DFT results

## LiBa3Ir2O9 (P63/mmc, No. 194), recoil-free γ-ray resonance absorption by iridium-193
DFT (r2SCAN) results
isomer shift against Ir metal (Ir): 0.44 mm/s

## Nb6WIr (Amm2, No. 38), recoil-free γ-ray resonance absorption by iridium-193
DFT (r2SCAN) results
isomer shift against Ir metal (Ir): 1.46 mm/s

## RhIrPdPt (R3m, No. 160), recoil-free γ-ray resonance absorption by iridium-193
DFT (r2SCAN) results
isomer shift against Ir metal (Ir): 0.30 mm/s

## MgCrIr2 (P4/mmm, No. 123), recoil-free γ-ray resonance absorption by iridium-193
DFT (r2SCAN) results
isomer shift against Ir metal (Ir): 0.42 mm/s

## LaYIr4 (F-43m, No. 216), recoil-free γ-ray resonance absorption by iridium-193
DFT (r2SCAN) results
isomer shift against Ir metal (Ir): 1.05 mm/s

## LaMn2Ir3 (P6/mmm), 193Ir Mössbauer spectrum
DFT (r2SCAN) results
isomer shift against Ir metal (Ir): 1.18 mm/s

## MoIr (P4/mmm, No. 123), recoil-free γ-ray resonance absorption by iridium-193
DFT (r2SCAN) results
isomer shift against Ir metal (Ir): 1.02 mm/s

## Ca2ScIrO6 (P21/c, No. 14), recoil-free γ-ray resonance absorption by iridium-193
DFT (r2SCAN) results
isomer shift against Ir metal (Ir): -0.10 mm/s

## CoIr2Ga3 (P4/mmm, No. 123), recoil-free γ-ray resonance absorption by iridium-193
DFT (r2SCAN) results
isomer shift against Ir metal (Ir): -1.07 mm/s

## Heusler Ir2MnAl (Fm-3m, No. 225), recoil-free γ-ray resonance absorption by iridium-193
DFT (r2SCAN) results
isomer shift against Ir metal (Ir): -0.32 mm/s

## Zr3NiIr2Zn3 (P-62m), 193Ir Mössbauer spectrum
DFT (r2SCAN) results
isomer shift against Ir metal (Ir): 2.14 mm/s

## SrIrPdGaSn (P4/nmm, No. 129), recoil-free γ-ray resonance absorption by iridium-193
DFT (r2SCAN) results
isomer shift against Ir metal (Ir): 0.60 mm/s

## Sm2MgIrO6 (P21/c), 193Ir Mössbauer spectrum
DFT (r2SCAN) results
isomer shift against Ir metal (Ir): -1.02 mm/s

## RhIrGa4 (I41/amd), 193Ir Mössbauer spectrum
DFT (r2SCAN) results
isomer shift against Ir metal (Ir): 1.07 mm/s
quadrupole splitting (Ir): 0.00 mm/s

## Zr5Ir2Bi2 (Cmce, No. 64), recoil-free γ-ray resonance absorption by iridium-193
DFT (r2SCAN) results
isomer shift against Ir metal (Ir): 2.33 mm/s

## RuIrZnGe (F-43m), 193Ir Mössbauer spectrum
DFT (r2SCAN) results
isomer shift against Ir metal (Ir): -1.10 mm/s
quadrupole splitting (Ir): 0.00 mm/s

## NaPb2IrO6 (R3, No. 146), recoil-free γ-ray resonance absorption by iridium-193
DFT (r2SCAN) results
isomer shift against Ir metal (Ir): 0.38 mm/s

## Co3Ir (P-6m2, No. 187), recoil-free γ-ray resonance absorption by iridium-193
DFT (r2SCAN) results
isomer shift against Ir metal (Ir): 0.89 mm/s

## Ca3Ir2Sn4 (C2/m, No. 12), recoil-free γ-ray resonance absorption by iridium-193
DFT (r2SCAN) results
isomer shift against Ir metal (Ir): 0.02 mm/s

## TiIrZn3 (P21/m, No. 11), recoil-free γ-ray resonance absorption by iridium-193
DFT (r2SCAN) results
isomer shift against Ir metal (Ir): 1.00 mm/s

## Zr4Co3Ir (Pmmm, No. 47), recoil-free γ-ray resonance absorption by iridium-193
DFT (r2SCAN) results
isomer shift against Ir metal (Ir): 1.97 mm/s